Calculated properties

AgMg2InTe4 [I-42m] | HSE06 | computed Eg: 2.06 eV
tetragonal AlOs2V2 [I4/mmm, no. 139], 189Os Mössbauer spectroscopy | r²SCAN | osmium isomer shift δIS (rel. to Ir-189 source): -0.54 mm/s
orthorhombic Ag2SiSnTe4 [Fmm2, no. 42] | r2SCAN+rVV10 | heat of formation: -0.08 eV/atom
SrSbF5 [Pbcm], at 300 K | r²SCAN | phonon frequency below which 50% of the heat is carried: 40 cm⁻¹ | phonon frequency below which 90% of the heat is carried: 282 cm⁻¹
monoclinic InK2P2S7 [C2/m, no. 12] | r2SCAN and r2SCAN+rVV10 | highest longitudinal-optic (LO) polar mode frequency: 636 cm⁻¹
1T'-tantalum ditelluride [C2/m, no. 12] | r2SCAN+rVV10 | sliding energy barrier: 3.79 meV/Å^2 | energy barrier for interlayer sliding at the more resistant gap if two exist: 3.79 meV/Å^2
orthorhombic AgMg6Rh5 [Cmmm, no. 65] | r²SCAN | ⟨V_Bader⟩(Mg): 5.3 Å^3 | ⟨V_Bader⟩(Rh): 25.4 Å^3 | ⟨V_Bader⟩(Ag): 23.2 Å^3
rhombohedral CaMnO6Sr3 [R-3c, no. 167] | r2SCAN+U | band gap pressure coefficient: 32.0 meV/GPa | computed volume deformation potential of the band gap aV: -3.62 eV | computed change in the smallest direct energy gap per unit volumetric strain: -2.89 eV | fractional change in magnetic moment per fractional change in volume: 0.35 | hydrostatic bulk modulus: 113 GPa
monoclinic AlPtRh6 [C2/m, no. 12] | r²SCAN | absorption cross section per unit volume of a small sphere in water from 400 to 700 nm: 8.7 μm²/μm³ | absorption cross section per unit volume of a small sphere in water from 700 to 1350 nm: 1.8 μm²/μm³
a-HfO2–SiO2–ZrO2 (54 mol% HfO2, 27 mol% SiO2, 19 mol% ZrO2) | r2SCAN+rVV10 (remark: a learned potential made the glass; this method failed its lab check; its conductivities tend to be low) | κAF at 600 K: 0.848 W/(m·K)
monoclinic aluminum monosulfide (AlS) [C2/m, no. 12] | rVV10 | highest phonon frequency at q = 0 for the cell used in the calculation: 481.0 cm⁻¹
monoclinic AuSiSr2 [P2_1/m, no. 11] | r²SCAN | Re εr at 633 nm wavelength: -2.8 | imaginary part of the dielectric constant at a wavelength of 633 nm: 11
tetragonal CuGa2Pd4Sc [P4/mmm, no. 123] | OFR2 | heat of formation: -0.63 eV/atom
Sr3Pd4Al2 [C2/m] | r²SCAN | ε2^inter(3 eV): 5.8 | ε2^inter(5 eV): 3.7
V2Co5GaB2 [P4/mbm] | r²SCAN | net spin moment: 0.42 μB/atom
monoclinic barium gadolinium tantalate (Ba2GdTaO6) [C2/m, no. 12] | r²SCAN | Gd atomic magnetic moment μ(Gd): 6.84 Bohr magnetons